First-principles data

monoclinic Al3Cu2Sr4 [C2/m] by LDA => volume of the conventional unit cell (18 atoms) 464.1 Å³, volume per atom 25.78 Å³
tetragonal Al4Ti2Zr [I4/mmm] by r2SCAN+rVV10 => unit cell volume 238.9 Å³, number of formula units Z 2
tetragonal Ag4SSe [P4mm] by r2SCAN+D3(BJ) => unit cell volume (6 atoms) 134.4 Å³
GaScO3 [I4/mcm] by MACE-MPA-0 (machine-learned potential) => conventional cell volume 246.9 Å³, number of atoms in the cell 20